* orthorhombic Ga2LiNaSe4 (space group C2221, no. 20): PET-OMat-S (machine-learned potential) volume of the unit cell 863.7 Å³, number of formula units Z 4
* triclinic NbTa3Sb4O4 (space group P1, no. 1): DFT (PBEsol) volume of the unit cell 209.5 Å³, number of formula units Z 1, volume per atom 17.46 Å³